Simulation summary

crystal & space group & theory & remark & result \\
\hline
hexagonal Tb3Al & P63/mmc & r²SCAN & 4f moments left out & total spin moment 0.00 μB/formula unit \\
rhombohedral CaCoF6 & R-3m & WC & another spin order may be lower & total spin moment 1.00 μB/formula unit \\
orthorhombic BaIn2 & Imma & r²SCAN & - & net moment 0.00 μB/formula unit \\
TaPtTe3 & P3 & r²SCAN+rVV10 & - & total spin moment per formula unit 0.00 μB \\
cubic LuRhBi & F-43m & r²SCAN+rVV10 & - & total magnetic moment 0.00 μB per formula unit \\
rhombohedral Au4Tl3 & R-3m & r²SCAN & - & total magnetic moment per formula unit 0.00 μB \\
tetragonal PdFeZn2 & P4/mmm & rVV10 & another spin order may be lower & total spin moment 2.17 μB per formula unit \\
monoclinic Mo6Os7Pt2N3 & Cm & r²SCAN & - & magnetic moment per formula unit 0.00 μB \\
orthorhombic RuCo2Ni2RhAl6 & Pmm2 & SCAN & another spin order may be lower & magnetic moment 1.41 μB per formula unit \\
cubic Mg2RhSn & F-43m & PBEsol & - & magnetic moment 0.00 μB per formula unit \\
rhombohedral SrBiO3 & R3 & r²SCAN & - & total magnetic moment per formula unit 0.00 μB \\
trigonal Zr5AlC3H & P3m1 & r²SCAN & - & total spin moment 0.62 μB per formula unit \\
tetragonal Cs2Li2ZrTe4 & P42/mcm & PBE & - & magnetic moment per formula unit 0.00 μB \\
trigonal Tl4Ca3Mn2S7 & P3m1 & r²SCAN & - & net magnetic moment 0.00 μB per formula unit \\
orthorhombic Mn2FePt5 & Cmmm & r²SCAN & - & magnetic moment per formula unit 4.59 μB \\
rhombohedral KCu4Sn2 & R-3m & r²SCAN & - & total spin moment per formula unit 0.00 μB \\